a-Al₂O₃ covered by largely disordered BeTl by r²SCAN (remark: a learned potential made the glass) => vacuum WF of the gate electrode with the dielectric removed 3.819 eV, ideal work of separation with unrelaxed surfaces 1.005 J m⁻²
a-Al₂O₃ covered by crystalline Nb₃Al, with 7 interfacial O atoms per nm² by r²SCAN (remark: a learned potential made the glass) => vacuum WF of the gate electrode with the dielectric removed 4.758 eV, ideal work of separation with unrelaxed surfaces 2.121 J m⁻²